Computed values

Calculations on TlPdIO6 (P312) with r2SCAN+SOC yield a valence spin splitting of 0.00 meV and a conduction spin splitting of 50 meV. Calculations on CsWO2F3 (Imma) with r2SCAN+SOC yield a valence spin splitting of 0.00 meV, a valence spin splitting coefficient α of 0.00 eV Å, a conduction spin splitting of 0.00 meV and a conduction spin splitting coefficient α of 0.00 eV Å. Calculations on orthorhombic CsIn3O5 (Pnma) with r2SCAN+SOC yield a valence spin splitting of 0.00 meV, a valence spin splitting coefficient α of 0.00 eV Å, a conduction spin splitting of 0.00 meV and a conduction spin splitting coefficient α of 0.00 eV Å. Calculations on beta-lithium orthovanadate with r2SCAN+SOC yield a valence spin splitting of 0.00 meV and a conduction spin splitting of 0.00 meV.